DFT results

Q: What does HSE12s give for CoPt2 (space group Immm, no. 71)?
A: The magnetic moment per formula unit is 3.04 μB.

Task: estimate the r²SCAN result for Co2H6HfTa (space group Amm2, no. 38).
Answer: magnetic moment per formula unit 0.00 μB

Task: estimate the r²SCAN+rVV10 result for Sb3Te (space group Cmcm, no. 63).
Answer: magnetic moment per formula unit 0.00 μB

Q: What does r²SCAN give for Au4Ge3P5 (space group P1, no. 1)?
A: The magnetic moment per formula unit is 0.00 μB.

Q: What does r²SCAN+rVV10 give for Cs2MnSe2 (space group P4_2/m, no. 84)?
A: The magnetic moment per formula unit is 0.00 μB.

Q: What does r²SCAN+rVV10 give for Al2NbZn (space group P4/mmm, no. 123)?
A: The magnetic moment per formula unit is 0.00 μB.

Task: estimate the r²SCAN+D4 result for (C2H2N4)(Cl2) (space group P-1, no. 2).
Answer: magnetic moment per formula unit 0.00 μB

Task: estimate the r²SCAN result for HgIr2O6 (space group C2/m).
Answer: magnetic moment per formula unit 0.00 μB